Computed values

compound & symmetry & method & frequency of the strongest IR mode [1/cm] & highest infrared intensity among the vibrational modes [km/mol] & summed IR intensity ΣI_IR [km/mol] & ω$_{LO}$,max [1/cm] \\
\hline
monoclinic AlC$_{4}$N$_{2}$H$_{4}$Br$_{3}$ & C2/c & r²SCAN+rVV10 and r²SCAN & 294 & 268 & 1875 & 3208 \\
monoclinic SrTiV$_{2}$O$_{8}$ & C2/m & DFT (r2SCAN) & 687 & 3608 & 18409 & 996 \\